According to r²SCAN+U, NiCoSnF$_{6}$ in P312 has a K$_{0}$ of 79 GPa.